Calculated properties

## FeScGeSe5 [R3m, No. 160]
r2SCAN+rVV10 results
unit cell volume (hexagonal axes, 24 atoms): 527.0 Å³

## LaNiBN [P4/nmm, No. 129]
PET-OMat-S (machine-learned potential) results
volume of the conventional unit cell (8 atoms): 104.4 Å³

## cubic perovskite AgMgF3
r2SCAN+rVV10 results
unit-cell volume: 58.65 Å³
number of formula units Z: 1
volume per atom: 11.73 Å³

## RhCu2Al [F-43m, No. 216]
BEEF-vdW results
volume of the conventional unit cell (Z = 4): 211.2 Å³

## PbSnSTe [P21/m, No. 11]
DFT-r2SCAN results
unit cell volume: 238.4 Å³
number of formula units Z: 2
volume per atom: 29.80 Å³

## Ca2CoO3 [Immm, No. 71]
PET-OMat-S (machine-learned potential) results
unit cell volume: 150.3 Å³
number of formula units Z: 2

## SnSiGe2 [P3m1, No. 156]
DFT-PBEsol results
unit-cell volume: 98.90 Å³
number of formula units Z: 1

## Y4CNS2 [P2/m, No. 10]
HSE03 results
unit-cell volume: 145.2 Å³
number of formula units Z: 1

## TiAl8 [I4/mmm, No. 139]
DFT-r2SCAN results
volume of the unit cell: 286.6 Å³
number of formula units Z: 2

## AlB2-type VB2 [P6/mmm]
DFT-r2SCAN results
cell volume V: 23.25 Å³
number of atoms in the cell: 3

## YScSb [I4/mmm, No. 139]
DFT-r2SCAN results
volume of the unit cell: 309.5 Å³
number of formula units Z: 4

## FeRhIr2 [Pmm2, No. 25]
DFT-r2SCAN results
unit cell volume (Z = 1): 54.68 Å³
volume per atom: 13.67 Å³

## W15RhC16 [Fmm2, No. 42]
DFT-r2SCAN results
cell volume V: 1330 Å³
number of formula units Z: 4
volume per atom: 10.39 Å³

## Ce2Fe3CoP4 [C222]
MACE-MPA-0 (machine-learned potential) results
volume of the unit cell (20 atoms): 292.6 Å³

## TiTa2Pd5Ni4 [I4/mmm, No. 139]
DFT-PBE results
volume of the conventional unit cell: 336.2 Å³
number of atoms in the cell: 24
volume per atom: 14.01 Å³

## Li2YScSeS3 [Pm, No. 6]
DFT-PBEsol results
unit-cell volume: 152.8 Å³
number of atoms in the cell: 8
volume per atom: 19.09 Å³

## Mo2O3 [R-3c, No. 167]
PET-MAD-S 1.6 (machine-learned potential) results
volume of the conventional unit cell (hexagonal axes, 30 atoms): 312.3 Å³

## Cs3Ga3Te2S4 [C2/c, No. 15]
DFT-r2SCAN results
unit-cell volume (48 atoms): 1704 Å³
volume per atom: 35.49 Å³

## CuPt-ordered InAs0.5Sb0.5 [R3m, No. 160]
MACE-MPA-0 (machine-learned potential) results
cell volume (hexagonal axes, 12 atoms): 395.4 Å³

## Fe6PtPd [P4/mmm, No. 123]
PET-OMat-S (machine-learned potential) results
conventional cell volume (8 atoms): 103.9 Å³

## TaMoS2Se2 [P-6m2, No. 187]
PBE+D3(BJ) results
unit cell volume: 115.6 Å³
number of atoms in the cell: 6
volume per atom: 19.27 Å³

## NbNi2Al [Fm-3m, No. 225]
PET-OMat-S (machine-learned potential) results
volume of the conventional unit cell: 214.9 Å³
number of formula units Z: 4
volume per atom: 13.43 Å³

## Cr2PtAu [P4/mmm, No. 123]
DFT-PBE results
unit-cell volume (4 atoms): 60.48 Å³
volume per atom: 15.12 Å³

## Hf2WSi2 [P4/mbm, No. 127]
SevenNet-l3i5 (machine-learned potential) results
cell volume V: 167.9 Å³
number of atoms in the cell: 10

## Sc2NCl [R-3m]
DFT-r2SCAN results
conventional cell volume (hexagonal axes): 179.6 Å³
number of formula units Z: 3

## Cu2Mo2O5 [Pmma, No. 51]
DFT-r2SCAN results
unit cell volume: 910.8 Å³
number of formula units Z: 8

## PbCd2I6 [R3m, No. 160]
MACE-MPA-0+D3(BJ) (machine-learned potential) results
cell volume (hexagonal axes, 27 atoms): 1001 Å³

## MoSCl [F-43m]
optB88-vdW results
volume of the conventional unit cell: 928.3 Å³
number of formula units Z: 16

## NbFeNi2 [P4/mmm, No. 123]
PET-OMat-S (machine-learned potential) results
volume of the unit cell: 49.54 Å³
number of formula units Z: 1

## Th3P4 [R-3m, No. 166]
optB86b-vdW results
remark: doubtful: it relaxed to a cell whose proportions differ from the given one's by over 8%
unit cell volume (hexagonal axes, 21 atoms): 533.3 Å³

## HfNI [Cmcm]
r2SCAN+D4 results
unit cell volume: 305.3 Å³
number of atoms in the cell: 12
volume per atom: 25.44 Å³

## EuS [Fm-3m, No. 225]
DFT-PBEsol results
conventional cell volume: 186.5 Å³
number of formula units Z: 4
volume per atom: 23.31 Å³